First-principles data

| formula | symmetry | functional | energy above the convex hull [meV atom⁻¹] | E_coh per atom [eV atom⁻¹] | density of states at the Fermi level [per eV per atom] | band-structure Sommerfeld coefficient γ_band [mJ/(mol K²)] | mass density [g/cm³] |
|---|---|---|---|---|---|---|---|
| Rb3Ce3InSe8 | R-3m | r2SCAN+rVV10 | 62 | 4.35 | 0.95 | 33.6 | 4.73 |
| MnCoZn2 | I4/mmm | DFT-r2SCAN | 0.0 | 2.86 | 0.28 | 2.68 | 7.96 |